Calculated properties

1. FeAgCl5 (#2), anion: Cl: r2SCAN+rVV10 ΔE_hydrolysis (to HCl) 0.27 eV per H₂O
2. double perovskite cesium sodium bismuth chloride, anion: Cl, start: crystal: DFT (r2SCAN) ΔE_hydrolysis (to HCl) 1.21 eV per H₂O